trigonal RbLiSeCl<sub>6</sub> (P312, No. 149) | r²SCAN+rVV10 shifted to the HSE06 gap | refractive index at 589 nm (E ⊥ c) 2.12 | index of refraction along c at a wavelength of 589 nm 2.08
orthorhombic Fe<sub>2</sub>Zn (Cmcm, No. 63) | DFT-r2SCAN | interband imaginary permittivity ε″ at 0.5 eV 54 | interband imaginary permittivity ε″ at 0.75 eV 25 | interband imaginary permittivity ε″ at 1 eV 22 | interband imaginary permittivity ε″ at 1.25 eV 22 | interband imaginary permittivity ε″ at 1.5 eV 21 | interband imaginary permittivity ε″ at 2 eV 17
rhombohedral graphite (C) (R-3m) | r²SCAN+rVV10 | shear modulus 121 GPa | E 292 GPa; vs measured: C (diamond, Fd-3m): shear modulus = 530.6 GPa (300 K), Young's modulus = 1200 GPa (approximate value)
La13Gd3O24 (P1) | DFT-r2SCAN | magnetisation μ<sub>0M</sub> 0.11 T
tetragonal MgLuNO (P4/mmm, No. 123) | DFT-PBEsol | electron effective mass m* 0.17 m₀
monoclinic Sr<sub>2</sub>V<sub>2</sub>O<sub>7</sub> (C2/m, No. 12), Ni<sub>V</sub> | DFT-HSE06 | (2-/-) CTL above the VBM 2.80 eV | (2-/-) CTL below the CBM 2.09 eV | (3-/2-) CTL above the VBM 4.15 eV | (3-/2-) CTL below the CBM 0.75 eV
MgVO2 (C2/m) | r²SCANh | computed E<sub>g</sub> (direct) 3.13 eV | ρ<sub>calc</sub> 4.65 g/cm³
Ba3ZnGe2O8 (P-3m1) | DFT-r2SCAN | 5p orbital population per Ba atom (occupied states) 5.9 | DOS-weighted average of E − E<sub>VBM</sub> over occupied Ba 5p states -10.21 eV | 3d orbital population per Zn atom (occupied states) 10 | DOS-weighted average of E − E<sub>VBM</sub> over occupied Zn 3d states -4.13 eV | 4s orbital population per Ge atom (occupied states) 0.5 | DOS-weighted average of E − E<sub>VBM</sub> over occupied Ge 4s states -6.30 eV